First-principles data

TaCu6Al5 (Cmmm) was studied in DFT (PBEsol), where its volume of the unit cell equals 319.6 Å³, its number of atoms in the cell equals 24 and its volume per atom equals 13.32 Å³.